crystal	space group	system	method	result
GaAl14Si	Amm2, No. 38	-	DFT (r2SCAN)	elastic constant (C11) 142 GPa; elastic constant (C12) 58.1 GPa; elastic constant (C13) 63.0 GPa; elastic constant (C22) 139 GPa; elastic constant (C23) 69.9 GPa; elastic constant (C33) 137 GPa
Gd2GeO5	P21/c	(100) surface	DFT (r2SCAN)	surface energy 0.64 J/m²